MACE-MPA-0 (machine-learned potential) run on HfGe2 (hafnium digermanide) (space group Cmcm, #63), +2% [001] uniaxial strain, lateral dimensions fixed finished: lowest optical phonon at the zone centre (negative if imaginary) = 76.61 cm⁻¹
r2SCAN with HSE06 band edges run on BeHgS2 (space group I-42d, #122), Tm replacing Hg, in the growth limit that most favours this defect (remark: further charges may be stable) finished: formation energy with Fermi level in mid gap = 1.09 eV
DFT-r2SCAN run on HgAg2SiS4(1 1 0) (space group I-42m, #121), terminated by half a plane of Ag, with S beneath finished: outer atoms move out from slab middle (Ag) = -0.80 Å
LAK run on RhAgRb2H6 (space group P-3m1, #164) finished: formation energy = -0.33 eV per atom
DFT-r2SCAN run on FrF5 (space group C2/c, #15) finished: hole mass (along a) = 0.74 m_e, hole mass (along b) = 10 m_e
DFT-r2SCAN run on ZrHf (space group C2/m, #12) finished: formation energy = 0.01 eV per atom
PBEsol+SOC run on RbNiC2N2Br (space group I4/mmm) finished: largest spin moment on one atom = 1.431 μB, largest orbital moment on one atom, in size = 0.101 μB
DFT-r2SCAN run on VSe (vanadium monoselenide) (space group P6_3/mmc, #194), (10-10) facet, Se-terminated, with 2 V beneath, from the bulk band edges finished: surface electron affinity = 3.91 eV